Task: estimate the r2SCAN+U result for MnFe(PO4)2 [P21/m].
Answer: electron mass parallel to the b-axis 0.71 m₀ and electron m* (∥ a) 16 m₀

Q: What does r2SCAN+rVV10 give for SiSF2 [Pnna]?
A: The electron mass parallel to the b-axis is 1.1 m₀ and the electron m* (∥ a) is 1.2 m₀.